tetragonal YScN2 in P-4m2
functional: PBE0
theoretical direct gap Eg,dir: 3.832 eV

trigonal ordered Sc0.5Ga0.5N in P3m1, constrained to the InGaN2 lattice
functional: DFT (LDA)
arithmetic mean of the Voigt and Reuss shear moduli: 61.94 GPa
modulus of elasticity (Hill average): 162.1 GPa
elastic stiffness c11: 250.9 GPa
elastic stiffness c12: 96.10 GPa
elastic stiffness c13: 87.76 GPa